InP, S migration by the interstitial mechanism, zinc-blende, charge 0 by CCSD(T) embedded in RPA+ → migration energy E$_m$ for 3D transport 1.02 eV
SiC, Mn migration by the interstitial mechanism, 3C, charge +1 by CCSD(T) embedded in RPA+ (remark: At the highest saddle the closed shell isn't the lowest electronic state; If the spin changes on the way, to 4 unpaired electrons, the barrier in r2SCAN could be as low as 2.45 eV; If the spin changes on the way, to 4 unpaired electrons, the barrier in HSE06 could be as low as 2.24 eV; If the spin changes on the way, to 2 unpaired electrons, the barrier in r2SCAN in the smaller cell could be as low as 3.25 eV; this method missed its lab check) → migration energy E$_m$ for 3D transport 4.04 eV
zinc-blende boron arsenide, vacancy-assisted diffusion of substitutional Si on B sites, charge state -2 by RPA+ on HSE06's orbitals (remark: HSE06's own value at that k-point differs by 0.37 eV from that with the cell's usual sampling, so the defect's levels disperse or its state differs; this method missed its lab check) → migration energy E$_m$ for 3D transport 3.70 eV
zinc-blende boron nitride, vacancy-assisted diffusion of substitutional As on N sites, charge state +1 by DFT (r2SCAN) → migration barrier for 3D percolation 7.25 eV, highest transition-state energy among solute hops 4.75 eV
wurtzite gallium nitride, vacancy-assisted diffusion of substitutional Hf on Ga sites, charge state -2 by RPA+ on r2SCAN's orbitals (remark: this method missed its lab check) → ΔE$_m$ for migration in the (0 0 1) plane 2.57 eV
zinc-blende ZnSe, B diffusing interstitially, charge state +3 by RPA+ on r2SCAN's orbitals (remark: this method missed its lab check) → migration energy E$_m$ for 3D transport 1.04 eV